DFT results

WBr2Cl2 [C2/m]
functional: r2SCAN+U+rVV10
net magnetization: 0.00 μB/atom

Ca2GeAs2 [Cmc21]
functional: PBEsol+D3(BJ)
remark: doubtful: the gap is so narrow that the bands may be crossed or inverted
calculated direct band gap: 0.527 eV

Ag2SiSe3 [Cmc21], (100) surface, 6.0 Å film
functional: r²SCAN
surface electron affinity χ: 3.77 eV

SnZrI4Cl2 [P-1]
functional: LDA
remark: doubtful: it includes the strain energy of another functional's geometry
ΔH_f: -1.28 eV/atom

Zr4CuAs [P4/mcc]
functional: GGA-PBEsol
ΔH_f: -0.54 eV/atom

HfPd6Au5 [Cmmm]
functional: r²SCAN
PDOS(E_F) of hafnium 5d orbitals per eV per atom of Hf: 0.39
PDOS(E_F) of palladium 4d orbitals per eV per atom of Pd: 0.23
PDOS(E_F) of gold 5d orbitals per eV per atom of Au: 0.11

C7H7NO5U(01-2) surface [P-1], outermost layer H (out of O2H3), subsurface O2H2 (out of O2H3) and C
functional: r2SCAN+rVV10
azimuthally averaged tensile surface stress: 0.1 N/m

Mo2Ru3 [P3m1], at 12 GPa
functional: MACE-MPA-0 (machine-learned potential)
mean atomic volume: 14.1 Å³ per atom

RbHoS2 [R-3m], at 600 K
functional: r2SCAN+rVV10
third- to second-order force ratio F_3/F_2 in percent at classical thermal displacements: 28
four-phonon percentage of the total scattering rate of heat-carrying phonons: 18
coherences' conductivity κ_C as a percentage of total lattice thermal conductivity: 5

non-crystalline TaO (atomic ratio Ta:O = 28.6:71.4), interstitial B atom (B_i)
functional: HSE
remark: this method missed its lab check; a learned potential made the glass
standard deviation of the site distribution of vertical levels for the +2 to +3 transition, referenced to the valence band top: 0.24 eV
standard deviation of the site distribution of vertical levels for the +1 to +2 transition, referenced to the valence band top: 0.54 eV

hexagonal AlN(10-10)/monoclinic LuNbO4(110) heterointerface
functional: r2SCAN+rVV10 with HSE06 band edges
E_v(AlN) - E_v(LuNbO4): 1.30 eV
E_c(AlN) - E_c(LuNbO4): 1.74 eV

ordered HfSe1.5Te0.5 [P3m1], neutral Hf vacancy (VHf) (site 3 of 4), 36-atom cell
functional: r²SCAN
density of states within about 0.4 eV of the Fermi energy: 0.099 states/eV per atom